Simulation summary

DFT-HSE06 predicts that migration of the In$_{Mg}$–V$_{Mg}$ pair in MgO (1- charge state) (remark: this method missed its lab check) has a migration energy barrier for 3D percolation of 2.27 eV.
DFT-PBEsol gives Ag$_{2}$SiS$_{3}$ (space group Cc) a heat of formation of -0.38 eV per atom.
DFT-r2SCAN predicts that YMg$_{2}$Cr$_{3}$S$_{8}$ (space group R$\bar{3}$m) has a heat of formation of -1.43 eV per atom.
r2SCAN+rVV10 gives RbPmMgBr$_{6}$ (space group P$\bar{3}$1c) an unsigned quadrupole coupling constant (QCC) of Mg of 0.834 MHz, a highest Mg NQR frequency of 0.250 MHz, a zz component of the Br electric-field-gradient tensor in its principal axis system of -8.93 ×10²¹ V/m², an asymmetry parameter of the electric field gradient at Br of 0.48, an unsigned quadrupole coupling constant (QCC) of Br of 66.6 MHz and a highest Br NQR frequency of 34.6 MHz.
DFT-r2SCAN gives V$_{6}$CrSn (space group Pm$\bar{3}$) a heat of formation of -0.02 eV per atom.
DFT-HSE06 gives Pb3Po2Br2 (space group C2/m) a calculated minimum direct band gap of 1.21 eV, a calculated E$_{g}$ (with SOC) of 0.07 eV and a calculated lowest direct bandgap including spin-orbit interaction of 0.16 eV.
DFT-r2SCAN predicts that the (110) surface of CaPd3O4 (space group Pm-3n) (ending in half a plane of CaO2 over Pd) has a surface formation energy of 1.78 J/m^2.
DFT-r2SCAN predicts that samsonite (Ag$_{4}$MnSb$_{2}$S$_{6}$) has an avg. on-site spring constant k of Ag of 53 N/m, an avg. on-site spring constant k of Mn of 60 N/m, an avg. on-site spring constant k of Sb of 150 N/m and an avg. on-site spring constant k of S of 110 N/m.
DFT-r2SCAN gives a (101) slab of Pd$_{5}$GaP (space group P4/mmm) (Pd-terminated, with Pd and GaP beneath) a work function φ of 4.55 eV.
DFT-r2SCAN predicts that K$_{2}$Mg(CO$_{3}$)$_{2}$ (space group R$\bar{3}$m) has an atomization energy per atom of 5.30 eV per atom.
r2SCAN+rVV10 predicts that YSc$_{5}$Sb$_{6}$ (space group C2/m) has a bulk elastic modulus of 71 GPa.
r2SCAN+rVV10 predicts that Cs$_{2}$LiVS$_{4}$ (space group Fddd) has an effective mass of electrons along the crystallographic a axis of 1.3 m0, an effective mass of electrons along the crystallographic b axis of 2.1 m0 and an electron effective mass along the c axis of 3.2 m0.
DFT-r2SCAN gives LaCu$_{3}$Se$_{3}$ (space group P$\bar{3}$1m) an E above hull of 36 meV/atom, a cohesion energy of 4.23 eV per atom and a ρ of 6.34 g/cc.
DFT-r2SCAN predicts that Ba$_{2}$(BO$_{3}$)I (space group P$\bar{3}$m1) has a large-polaron binding energy for holes of 225 meV and an electron Fröhlich polaron binding energy of 97 meV.
r2SCAN+rVV10 gives As$_{2}$S$_{3}$ (space group C2/m) a K/G of 1.31, a P-wave velocity V$_{P}$ of 3.68 km/s, a shear-wave speed c$_{s}$ of 2.26 km/s, an average acoustic velocity of 2.49 km/s, a Debye temperature θ$_{D}$ of 266 K and a minimum lattice thermal conductivity of 0.58 W/(m·K). When As2S3 (amorphous) is measured, the longitudinal speed of sound is 2.6 km/s (298 K), the transverse speed of sound is 1.49 km/s (290 K) and the Debye temperature is 165 K (low-temperature limit).
DFT-HSE06 gives As$_{2}$TeSe$_{2}$ (space group R$\bar{3}$m) a calculated band gap E$_{g}$ of 0.59 eV. Experimentally, As2TeSe2 (amorphous) has an optical gap of 1.01 eV (optical absorption edge).